Computed values

Compound  Space group  Method  Magnetic moment [μB/formula unit]
ZrLiKS3  Cmcm  HSE06  0.00